Computed values

RbMoTeO6 in P-31c by DFT (r2SCAN) -> unit cell volume (18 atoms) 303.8 Å³, volume per atom 16.88 Å³
Mn3Ru3Pt2Ni2 in P4mm by DFT (PBEsol) (remark: not the ground state) -> volume of the unit cell 128.4 Å³, number of formula units Z 1
La2Cu2Ag in P4/mbm by DFT (r2SCAN) -> unit cell volume (10 atoms) 233.3 Å³
AlSiC2 in P-3m1 by DFT (r2SCAN) -> unit cell volume (Z = 2) 84.80 Å³
HfZrN in Pmn2_1 by PET-OMAD-S (machine-learned potential) -> unit-cell volume (Z = 2) 92.30 Å³
WMo3Se8 in P-6m2 by rev-vdW-DF2 -> conventional cell volume 246.3 Å³, number of formula units Z 1, volume per atom 20.53 Å³
NdPtAl3 in I4mm by DFT (PBEsol) -> volume of the unit cell 195.1 Å³, number of atoms in the cell 10
rubidium lead trichloride in I4/mcm by WC -> unit-cell volume (20 atoms) 674.8 Å³
Ba2Sc2P2O in I4/mmm by DFT (r2SCAN) -> unit cell volume 389.4 Å³, number of atoms in the cell 14
RbLiSnBr5Cl in P1 by DFT (PBEsol) -> unit cell volume 303.5 Å³, number of atoms in the cell 9, volume per atom 33.72 Å³
Zr4Be2Si2C7 in P-3m1 by DFT (r2SCAN) -> conventional cell volume (15 atoms) 169.7 Å³
cerium fluorosulfide in P4/nmm by DFT (PBEsol) -> unit cell volume 103.9 Å³, number of formula units Z 2
rhombohedral barium titanium oxide in R3m by DFT (PBEsol) -> cell volume (hexagonal axes) 190.4 Å³, number of atoms in the cell 15
SrMg5Sb4 in P-3m1 by PET-OMAD-S (machine-learned potential) -> unit cell volume (10 atoms) 275.9 Å³, volume per atom 27.59 Å³
ordered Hf0.5Zr0.5O2 in Pmmn by MACE-MPA-0 (machine-learned potential) -> unit cell volume (12 atoms) 138.3 Å³
thiourea (CH4N2S) in Pnma by PET-OMat-S+D3(BJ) (machine-learned potential) -> unit cell volume 331.1 Å³, number of formula units Z 4
niobium(IV) carbide in R3m by rev-vdW-DF2 -> volume of the unit cell (hexagonal axes, Z = 6) 155.2 Å³
cadmium diarsenide in P4_12_12 by r2SCAN+D3(BJ) -> unit-cell volume 646.5 Å³, number of formula units Z 8
Au4In4Sn3Bi in Pm by DFT (r2SCAN) -> unit-cell volume 301.4 Å³, number of atoms in the cell 12, volume per atom 25.12 Å³
In2GaP2As in Imm2 by SevenNet-0 (machine-learned potential) -> volume of the unit cell 304.1 Å³, number of formula units Z 2, volume per atom 25.35 Å³
Ti4MoN5 in I4/mmm by DFT (PBEsol) -> cell volume V (Z = 2) 188.4 Å³, volume per atom 9.421 Å³
Ca2PbTi2Ta2O12 in P1 by DFT (r2SCAN) -> unit-cell volume 236.4 Å³, number of atoms in the cell 19, volume per atom 12.44 Å³
MgGaAlTe4 in I-4 by r2SCAN+rVV10 -> unit-cell volume 447.9 Å³, number of formula units Z 2
Cu2HgSnSe2S2 in C2 by HSE06+D3 -> conventional cell volume 354.1 Å³, number of formula units Z 2